DFT results

Compound & Symmetry & Case & Method & Remark & Result & observed \\
\hline
Al2Se3 (aluminium selenide) & Cc, #9 & (110) face, terminated by Se over Se and Al and, on the other side, terminated by Se over Al and Se & r²SCAN & - & surface energy γ̄ (mean of top and bottom surfaces) 0.47 J/m²; mean tensile surface stress τ (in-plane average) 0.3 N/m & - \\
CaNb2O4 & Pbcm & holes & r2SCAN with spin–orbit coupling & - & peak τ-scaled power factor σS²/τ at 300 K 3.4 ×10¹⁰ W/(m K² s); peak τ-scaled power factor σS²/τ at 600 K 9.2 ×10¹⁰ W/(m K² s); peak τ-scaled power factor σS²/τ at 900 K 16 ×10¹⁰ W/(m K² s) & - \\
Ca2IrSi3 & Fmmm, #69 & - & r²SCAN & - & calculated band-gap energy 0.0 eV & - \\
PN2H & P212121 & (010) surface, ending in H over N and N & r²SCAN & - & specific surface energy 1.6 J/m² & - \\
6R-tantalum(IV) selenide & - & - & r2SCAN+rVV10 & - & phonon free energy at 50 K 29 meV/atom; phonon free energy at 100 K 25 meV/atom; phonon free energy at 200 K 5 meV/atom; phonon free energy at 298 K -26 meV/atom; phonon free energy at 600 K -164 meV/atom; phonon free energy at 1000 K -406 meV/atom & - \\
BP(110) on SnSe(010) (Cmcm) & - & - & r2SCAN+rVV10 & - & interfacial work of separation 0.68 J/m²; smallest cross-interface atomic separation 2.06 Å; interface dipole potential 1.25 eV & - \\
AgV2AsO8 & P-3m1, #164 & - & r2SCAN shifted to the HSE06 gap & - & photon energy hν at the 1 per micron onset of direct absorption 3.66 eV; calculated offset of the absorption onset above the band gap 0.19 eV; photon energy hν at the 10 per micron onset of direct absorption 4.16 eV; absorption coefficient at 589 nm from direct transitions 0.00 per μm; maximum theoretical PV efficiency for a 0.5-micrometer-thick absorber (direct absorption only) 0.7 % & - \\
IrO2(100)/P(010) interface & - & - & r2SCAN+rVV10 with HSE06 band edges & this method failed a lab check: a barrier's change between two metals on one substrate & Schottky barrier height for electrons -0.05 eV; Schottky barrier height for holes 0.44 eV & - \\
P63/mmc WSe2(0001) on P4mm BaTiO3(100), fit 2 & - & - & r2SCAN+rVV10 with HSE06 band edges & - & valence-band offset (WSe2 minus BaTiO3) 2.20 eV; conduction-band offset (WSe2 minus BaTiO3) 0.332 eV & - \\
Pd2PtNi3 & R-3m & - & EAM (force field) & - & arithmetic mean of the Voigt and Reuss shear moduli 49.81 GPa; polycrystalline Young's modulus (Hill) 137.2 GPa; elastic stiffness coefficient c11 269.7 GPa; elastic stiffness coefficient c12 172.3 GPa; elastic stiffness coefficient c13 132.8 GPa; elastic stiffness coefficient c33 267.5 GPa & - \\
CrIr & P4/mmm, #123 & - & PET-OMat-S (machine-learned potential) & - & formation enthalpy -0.2 eV atom⁻¹ & - \\
HfTiAu2 & P4mm, #99 & - & r²SCAN & - & cell length a 3.415 Å; c-axis length 6.197 Å; mass density 14.25 g/cm3; average nearest-neighbor distance 2.788 Å; min. Hf–1NN distance 2.828 Å; longest Hf–X distance (X = first-shell neighbor) 3.415 Å & - \\
Er2ZnS4 & Pnma & - & r²SCAN & - & B/G 2.30; P-wave velocity VP 4.66 km s⁻¹; shear wave velocity 2.45 km s⁻¹; average sound speed v_avg 2.74 km s⁻¹; Debye temperature 285 K; κph,min 0.65 W/(m·K) & - \\
Heusler MnFe2Si & - & - & LDA & - & magnetic moment per atom 0.7 μB/atom & saturation moment per atom = 0.44 μB (L21, spontaneous magnetisation at 4.2 or 5 K) \\
4H-germanium & - & - & r²SCAN & - & thermal expansion coefficient along the a axis at 300 K 6.5 ppm/°C; αb (300 K) 6.5 ppm/°C; linear thermal expansion coefficient along the c axis at 300 K 6.6 ppm/°C & Ge (Fd-3m): linear thermal expansion coefficient = 5.8 10⁻⁶/K (p-type); Ge (diamond, Fd-3m): linear thermal expansion coefficient = 5.9 10⁻⁶/K (300 K) \\
Zr2MoRh & Fm-3m, #225 & - & r²SCAN & - & shear modulus G 71.8 GPa; elastic modulus 188 GPa; negative ratio of transverse to axial strain 0.31; mass density 8.86 g/cm3; K 168 GPa; universal anisotropy 0.69 & - \\
Ca2PdAu & Fm-3m, #225 & under biaxial strain of +1% in the (110) plane, other dimensions fixed & PBEsol & without LO-TO splitting & highest Γ-point phonon frequency 212 cm^-1 & - \\
Sc8Ga2Sn & C2/m & - & r²SCAN & - & TMF 314 K; paramagnetic Curie temperature θp 313 K & - \\
olivine-type Ca2SiSe4 & - & silicon vacancy (V_Si) & r2SCAN+rVV10 with HSE06 band edges & further charges may be stable & (1+/2+) charge transition level above the VBM 1.07 eV; (1+/2+) charge transition level below the CBM 2.38 eV; (0/1+) charge transition level above the VBM 1.18 eV; (0/1+) charge transition level below the CBM 2.27 eV; (2−/0) charge transition level above the VBM 2.04 eV; (2−/0) charge transition level below the CBM 1.42 eV & - \\
Zr2IrGa8 & P4/mmm, #123 & - & r²SCAN & - & C11 181 GPa; C12 69.9 GPa; C13 83.1 GPa; C33 197 GPa; C44 48.3 GPa; C66 36.4 GPa & - \\
Li3MgZn(001) & Cmcm, #63 & - & r²SCAN & - & specific surface energy 0.6 J/m² & - \\
SrRhPdP2 & I-4m2, #119 & - & r²SCAN & - & Sr 4d PDOS at EF (states/eV/Sr atom) 0.34; Rh 4d PDOS at EF (states/eV/Rh atom) 1.25; Pd 4d PDOS at EF (states/eV/Pd atom) 0.52; P 3p PDOS at EF (states/eV/P atom) 0.36 & - \\
TiIr2Al8 & Immm & - & r²SCAN & - & spectral reflectance R(λ) at 450 nm 49 %; spectral reflectance R(λ) at 550 nm 45 %; spectral reflectance R(λ) at 633 nm 51 %; spectral reflectance R(λ) at 650 nm 52 % & - \\
VCrIr3Mn3 & P-6m2, #187 & +2% [11-20] uniaxial strain, lateral dimensions fixed & PBEsol & doubtful: the cells may be in different spin or electronic states, so their differences needn't come from the stated change & lowest zone-centre optic mode frequency (negative when imaginary) 93.21 cm^-1 & - \\
C22H20Br2N4O6S2 & P-1, #2 & - & r2SCAN+rVV10 shifted to the HSE06 gap & - & calculated offset of the absorption onset above the band gap 0.03 eV; photon energy hν at the 10 per micron onset of direct absorption 3.30 eV; absorption coefficient at 589 nm from direct transitions 0.00 per μm & - \\
C21H15F2NO & P2_1, #4 & - & r2SCAN+rVV10 shifted to the HSE06 gap & - & photon energy hν at the 1 per micron onset of direct absorption 3.97 eV; calculated offset of the absorption onset above the band gap 0.04 eV; photon energy hν at the 10 per micron onset of direct absorption 4.10 eV; absorption coefficient at 589 nm from direct transitions 0.00 per μm; maximum theoretical PV efficiency for a 0.5-micrometer-thick absorber (direct absorption only) 0.0 % & - \\
Cr2Mn3Ga & P4/mmm, #123 & - & r²SCAN & - & DOS at EF 0.63 per eV per atom & - \\
MgCd2O3 & Cc, #9 & - & r²SCAN & - & C11 160 GPa; C12 96.9 GPa; C13 80.2 GPa; C22 163 GPa; C23 84.5 GPa; C33 164 GPa & - \\
Y2AsO2 & I4/mmm, #139 & - & HSE06 & - & calculated band-gap energy 0.0 eV & - \\
C18H8B2N4O4 & P-1, #2 & - & HSE06+D3(BJ) & - & calculated band-gap energy 1.1 eV & - \\
HfMnSi & Pnma, #62 & - & r²SCAN & - & magnetic moment per atom 0.0 μB/atom & - \\
Sc3CoPd4SbTe3 & R3m, #160 & - & r²SCAN & - & formation enthalpy -0.8 eV atom⁻¹ & - \\